When monoclinic Sn2AgCuY2 (#6) is calculated with r2SCAN, the ρλ figure of merit along the worst transport axis is 104 ×10⁻¹⁶ Ω m². When monoclinic ZrCrTe4 (#10) is calculated with r²SCAN+rVV10, the sliding energy barrier is 3.25 meV/Å^2 and the sliding barrier ΔE_slide (larger value if there are two inequivalent gaps) is 3.25 meV/Å^2.